{"formula": "ZnGeN2 (210)", "sg": "P21/c", "case": "terminated by N over GeN (out of ZnGeN2), Zn (out of ZnGe), Ge (out of ZnGe), ZnN (out of ZnGeN2) and N", "xc": "r2SCAN", "outer atoms move out from slab middle (N) [Å]": -0.12}
{"formula": "NiPdSi (nickel palladium silicide)", "sg": "P4/nmm", "xc": "r2SCAN", "shear modulus [GPa]": 54, "Young's modulus [GPa]": 146}
{"formula": "BaCr(PO4)2", "sg": "C2/m", "case": "at 300 K", "xc": "r²SCAN+U", "frequency below which heat is carried in 100 nm grains (50%) [cm-1]": 114, "frequency below which heat is carried in 100 nm grains (90%) [cm-1]": 387}
{"formula": "intermetallic V2WCr", "sg": "P4/mmm", "xc": "r2SCAN", "mean interband ε2 from 800 to 2500 nm": 33}
{"formula": "RbBePuSe3 (rubidium beryllium plutonium selenide)", "sg": "P21/m", "xc": "r²SCAN+rVV10 shifted to the HSE06 gap", "theoretical onset above band gap [eV]": 0.01, "onset of direct absorption at 10 per μm [eV]": 2.31, "direct absorption at 589 nm [per μm]": 0.00, "efficiency of an ideal solar cell 0.5 μm thick by direct absorption [%]": 19.0}
{"formula": "Ba2CaUO6 (barium calcium uranium oxide)", "sg": "P21/c", "case": "electrons in the conduction band", "xc": "r²SCAN + spin-orbit coupling", "remark": "The undoped crystal's own electrons and holes change the coefficient by 10 μV/K or more up to 10¹⁸ per cm³ at 900 K, and the second set's often at heavier doping and lower temperature too. Those values hang on the gap, and on giving electrons and holes the same relaxation time. r2SCAN usually makes a gap too narrow. HSE06 gives these bands a gap of 3.81 eV; The electrons are so heavy that they may hop rather than move in bands, which the calculation assumes", "Seebeck coefficient at 900 K (doping 1e+18 per cm³) [μV/K]": -814, "Seebeck coefficient at 900 K (doping 1e+19 per cm³) [μV/K]": -615, "Seebeck coefficient at 900 K (doping 1e+20 per cm³) [μV/K]": -416, "Seebeck coefficient at 900 K (doping 1e+21 per cm³) [μV/K]": -211}
{"formula": "La3InO3", "sg": "C2/m", "case": "neutral O interstitial, 28-atom cell, from the pure elements", "xc": "r2SCAN", "formation energy [eV]": -4.38}
{"formula": "Cs3Rb2InBr6 (cesium rubidium indium bromide)", "sg": "C2/m", "xc": "r²SCAN+rVV10", "electrons per atom (filled shells, In 5p)": 0.8, "electrons per atom (filled shells, Br 4p)": 5.7, "band centre from the valence band top (filled shells, Br 4p) [eV]": -1.68}
{"formula": "P-4m2 AlInAs2(001) [zincblende (100)] on F-43m GaAs(100), fit 2", "xc": "r²SCAN+rVV10 with HSE06 band edges", "remark": "not checked against measurements", "valence offset (film less substrate) [eV]": -0.21, "conduction offset (film less substrate) [eV]": -0.12}
{"formula": "AgCdHgAlTe4", "sg": "I-4", "xc": "MS2", "remark": "doubtful: it includes the strain energy of another functional's geometry", "formation energy [eV/atom]": -0.32}
{"formula": "W2Cr3Mn", "sg": "R-3m", "xc": "r2SCAN", "resistivity times mean free path along worst axis [×10⁻¹⁶ Ω m²]": 18.0}
{"formula": "intermetallic MnFe9CoPt", "sg": "I4/mmm", "case": "I4/mmm order with 0% unlike pairs", "xc": "r2SCAN", "volume [Å³/atom]": 12.2}
{"formula": "CaTaO2N", "sg": "I4/mcm", "xc": "r²SCAN shifted to the HSE06 gap", "refractive index at 589 nm (across c)": 2.41, "refractive index at 589 nm (along c)": 3.21}
{"formula": "Pb3Ge2Si", "sg": "P3m1", "xc": "LDA", "density of states within about 0.2 eV of the Fermi level [states/eV per atom]": 0.148}
{"formula": "tetragonal CdP2", "case": "Na-on-Cd substitution", "xc": "the study of a defect (r²SCAN, along one configuration coordinate)", "width of the defect's emission band at half its height, at 300 K [eV]": 0.14}
{"formula": "MoP2S2", "sg": "P-3m1", "xc": "r²SCAN+rVV10", "bulk modulus [GPa]": 46}